Calculated properties

Formula; Symmetry; Case; Functional; Remark; Result
Rb2ZnI4; P21/m; holes; HSE06 with spin–orbit coupling; -; "(S²σ/τ)_max at T = 300 K 6.3 ×10¹⁰ W/(m K² s); (S²σ/τ)_max at T = 600 K 16 ×10¹⁰ W/(m K² s); (S²σ/τ)_max at T = 900 K 20 ×10¹⁰ W/(m K² s)"
Zn3GaAlSe6; R3; Mg on Ga's site; r²SCAN with HSE06 band edges; further charges may be stable; "acceptor ionization energy (0/-1) 0.56 eV; (0/-1) defect level below the bottom of the conduction band 2.02 eV"
Sc4GeTeSe2; P2/m; -; DFT-r2SCAN; -; "Sc 3d contribution to N(EF) in states per eV per Sc atom 0.69; Ge 4s contribution to N(EF) in states per eV per Ge atom 0.003; Ge 4p contribution to N(EF) in states per eV per Ge atom 0.082; Te 5s contribution to N(EF) in states per eV per Te atom 0.003; Te 5p contribution to N(EF) in states per eV per Te atom 0.062; Se 4p contribution to N(EF) in states per eV per Se atom 0.053"
HgP2; P43212; -; DFT-r2SCAN; -; magnetization M 0.00 μB/atom
CuCr2O4H; P-6m2; -; r²SCAN+U; -; "zz component of the Cu electric-field-gradient tensor in its principal axis system -8.03 ×10²¹ V/m²; η of the EFG at Cu 0.00; absolute value of eQV_zz/h at the copper nucleus 42.7 MHz; position of the highest-frequency peak in the copper NQR spectrum 21.4 MHz; zz component of the Cr electric-field-gradient tensor in its principal axis system 1.43 ×10²¹ V/m²; η of the EFG at Cr 0.32"
RbY2InS4 (rubidium yttrium indium sulfide); P-6m2; -; DFT-PBEsol; -; computed direct band gap 2.069 eV
Ba2Ag2SeS2; C2/m; -; r²SCAN+rVV10; -; "energy above the convex hull 53 meV/atom; atomisation energy per atom 4.21 eV/atom; density 5.37 g/cm^3"
intermetallic CaCd2PdPt; Cmcm; -; DFT-r2SCAN; -; atomic volume 21.5 A^3/atom
BaBAsS4; Pnma; -; r²SCAN+rVV10; -; "mean Bader effective charge QB of Ba 1.54 e; mean Bader effective charge QB of B 1.80 e; mean Bader effective charge QB of As 0.89 e; mean Bader effective charge QB of S -1.06 e"
TlPt2Se3; P-3m1; Se 3d5/2 core level; DFT-HSE06; -; core-electron binding energy (CEBE) measured from the VB top 53.37 eV
LaNb7O12 (lanthanum niobium oxide); P21/c; O-site C (C(O)), growth environment most conducive to this defect, lattice site 2c (0, 0, 0.5); r²SCAN with HSE06 band edges; further charges may be stable; formation energy E_f of the defect with charge 0 for a Fermi level at the top of the valence band 2.04 eV
Cs2LiTaSe4 (cesium lithium tantalum selenide); Fddd; -; r²SCAN+rVV10; -; "zz component of the Cs electric-field-gradient tensor in its principal axis system 6.33 ×10²¹ V/m²; η of the EFG at Cs 0.84; absolute value of eQV_zz/h at the cesium nucleus 0.525 MHz; position of the highest-frequency peak in the cesium NQR spectrum 0.104 MHz; zz component of the Li electric-field-gradient tensor in its principal axis system -0.047 ×10²¹ V/m²; η of the EFG at Li 0.40"
BaYMn2O5; P4/mmm; -; r²SCAN+U; -; "elastic shear modulus 75.2 GPa; tensile modulus 191 GPa; ν 0.27; density 5.88 g/cm^3; K 129 GPa; universal anisotropic index 0.72"
intermetallic MgRh5Al4; P4/mmm; -; DFT-r2SCAN; -; resistivity–mean free path product along the worst axis 27.9 ×10⁻¹⁶ Ω m²
SnPbTi2O6; I4mm; -; DFT-PBEsol; -; ΔEf -2.41 eV/atom
palmierite-type tribarium phosphate; -; -; DFT-r2SCAN; -; computed band gap 5.94 eV
ScPdB3 (scandium palladium boride); P-6m2; (0001) facet; DFT-r2SCAN; -; r2SCAN molecular adsorption energy of H2O -0.43 eV
half-Heusler LiAlGe(110) deposited on orthorhombic Zn2SnO4(010) [spinel (110)]; -; -; r²SCAN+rVV10; -; "W_sep 2.77 J/m²; smallest cross-interface atomic separation 1.78 angstrom; interfacial dipole energy -0.16 eV"
CdAl2Te3Se; P1; -; r²SCAN+rVV10; -; "zz component of the Cd electric-field-gradient tensor in its principal axis system -2.00 ×10²¹ V/m²; η of the EFG at Cd 0.87; zz component of the Se electric-field-gradient tensor in its principal axis system -14.3 ×10²¹ V/m²; η of the EFG at Se 0.47"
intermetallic Ir4HgGa3; P4/mmm; -; DFT-PBEsol; -; DOS within ~0.2 eV of EF 0.406 states/eV per atom
W2Ru5SiB2; P4/mbm; -; DFT-r2SCAN; -; density of states at the Fermi level 0.37 per eV per atom
NdNi12B6; Cmc21; -; DFT-r2SCAN; -; "ħω_p 2.39 eV; rms Fermi velocity ⟨v_F²⟩^(1/2) 2.16 ×10⁵ m/s; λ × ρ0 20.8 ×10⁻¹⁶ Ω m²; minimum unscreened plasma frequency 1.51 eV; largest principal plasma frequency 3.08 eV; ρ0λ along the best axis 14.1 ×10⁻¹⁶ Ω m²"
K5AuO2I2; Pbam; -; r²SCAN+rVV10; -; specific heat at constant volume at 298 K 0.346 J/g·K
orthorhombic Ba2ZnAs2(010)/tetragonal AlInP2(100) [zincblende (110)] heterostructure; -; -; r²SCAN+rVV10 with HSE06 band edges; -; "valence band lineup (film measured from the substrate) 0.64 eV; conduction band lineup (film measured from the substrate) -0.43 eV"